Simulation summary

Task: estimate the r2SCAN+D3(BJ)-ATM result for RbMgAs3O6 [R3].
Answer: unit cell volume (hexagonal axes) 593.8 Å³ and number of atoms in the cell 33

Task: estimate the PBEsol result for TaSiCSn [Pmm2].
Answer: unit cell volume 66.18 Å³, number of atoms in the cell 4 and volume per atom 16.55 Å³

Q: What does r2SCAN+D4 give for Si$_{2}$SeS$_{3}$ [P2$_{1}$]?
A: The cell volume V (12 atoms) is 289.3 Å³ and the volume per atom is 24.11 Å³.

Task: estimate the r2SCAN result for K$_{2}$Rb$_{2}$SeTe [R3m].
Answer: unit cell volume (hexagonal axes) 806.7 Å³ and number of formula units Z 3

Q: What does GFN1-xTB (tight binding) give for BiTe [P-3m1]?
A: The volume of the unit cell (12 atoms) is 371.0 Å³.

Q: What does r2SCAN give for Li2BeZnAs2 [P-4m2]?
A: The unit cell volume (6 atoms) is 96.06 Å³.

Q: What does HSE06 give for Lu$_{4}$O$_{4}$H$_{3}$F [Pm]?
A: The conventional cell volume is 144.6 Å³ and the number of formula units Z is 1.

Task: estimate the r2SCAN result for W$_{3}$O$_{5}$ [C2/m].
Answer: cell volume 397.1 Å³ and number of formula units Z 4

Task: estimate the PET-OMAD-S (machine-learned potential) result for NaRhS$_{2}$ [P-3m1].
Answer: cell volume V (Z = 1) 70.22 Å³

Task: estimate the r2SCAN result for Ti$_{4}$NiAg [P4/mmm].
Answer: conventional cell volume (Z = 1) 94.73 Å³ and volume per atom 15.79 Å³

Task: estimate the PBEsol result for Y$_{2}$NiGe [Amm2].
Answer: volume of the conventional unit cell 167.6 Å³ and number of atoms in the cell 8

Q: What does PBE give for Ga$_{5}$PSb$_{4}$ [R3m]?
A: The volume of the unit cell (hexagonal axes) is 843.5 Å³ and the number of formula units Z is 3.

Q: What does r2SCAN+U give for Sr$_{2}$FeO$_{4}$ [P2$_{1}$/c]?
A: The unit cell volume is 417.8 Å³, the number of formula units Z is 4 and the volume per atom is 14.92 Å³.

Q: What does PBEsol give for barium titanate [R-3]?
A: The unit cell volume (hexagonal axes) is 421.2 Å³ and the number of atoms in the cell is 30.

Task: estimate the r2SCAN result for La$_{3}$PdIn [Pm-3m].
Answer: conventional cell volume 177.5 Å³ and number of formula units Z 1

Task: estimate the PBE result for Nb$_{3}$CN$_{2}$ [C2/m].
Answer: cell volume (24 atoms) 263.9 Å³

Task: estimate the r2SCAN result for TaGeC2 [P3m1].
Answer: conventional cell volume 156.2 Å³ and number of atoms in the cell 12

Q: What does r2SCAN give for BaMgHfTiO$_{6}$ [F-43m]?
A: The unit cell volume is 516.5 Å³ and the number of atoms in the cell is 40.

Task: estimate the r2SCAN result for CuRhSe$_{4}$ [P2$_{1}$/c].
Answer: unit cell volume (Z = 2) 225.8 Å³ and volume per atom 18.82 Å³

Task: estimate the PBE+U result for MnCu$_{2}$SiO$_{5}$ [P4/nmm].
Answer: volume of the unit cell (Z = 2) 197.5 Å³ and volume per atom 10.97 Å³

Task: estimate the r2SCAN+D4 result for C$_{7}$H$_{6}$N$_{4}$S [P-1].
Answer: conventional cell volume 387.1 Å³ and number of atoms in the cell 36

Q: What does r2SCAN give for HfNb [Imma]?
A: The unit cell volume (8 atoms) is 160.6 Å³ and the volume per atom is 20.08 Å³.

Q: What does vdW-DF-cx give for Ti$_{2}$Ag [I4/mmm]?
A: The conventional cell volume (Z = 2) is 99.96 Å³.

Task: estimate the r2SCAN+rVV10 result for SmTeI [Pmmn].
Answer: cell volume V 237.9 Å³ and number of formula units Z 2

Task: estimate the PBEsol result for Al$_{5}$Sb$_{3}$As$_{2}$ [C2].
Answer: unit-cell volume 531.6 Å³ and number of formula units Z 2

Task: estimate the r2SCAN result for NaRhGeO4 [Imma].
Answer: volume of the conventional unit cell 315.3 Å³ and number of atoms in the cell 28

Q: What does LDA give for LiLuS2 [R-3m]?
A: The unit cell volume (hexagonal axes, Z = 3) is 216.7 Å³ and the volume per atom is 18.06 Å³.

Q: What does MACE-MPA-0 (machine-learned potential) give for PdFe3 [Cmmm]?
A: The unit cell volume (Z = 2) is 104.5 Å³.

Task: estimate the PBEsol result for MnFeAu$_{2}$ [Pmmm].
Answer: unit cell volume 59.61 Å³ and number of formula units Z 1

Q: What does r2SCAN+rVV10 give for YbGeN$_{2}$ [I-42d]?
A: The cell volume V (Z = 4) is 208.0 Å³.

Task: estimate the PBEsol result for Ca5Tl4Sn [P4/mmm].
Answer: volume of the unit cell (10 atoms) 277.9 Å³

Q: What does r2SCAN give for CsCl-type HfRh?
A: The unit cell volume (Z = 1) is 34.44 Å³ and the volume per atom is 17.22 Å³.